Calculated properties

r²SCAN+rVV10 run on Ba₅O₁₅W₄ in P6₃/mmc, no. 194 finished: magnetic moment per formula unit = 0.00 μB
r²SCAN run on Cs2NaGdCl6 in Fm-3m (remark: the magnetic order is undecided) finished: magnetic moment per formula unit = 7.0 μB
vdW-DF-C09 run on Se₄Te₂VW₂ in P3m1, no. 156 finished: magnetic moment per formula unit = 0.93 μB
r²SCAN+rVV10 run on O₃Rb₂Zr in Pnma, no. 62 finished: magnetic moment per formula unit = 0.00 μB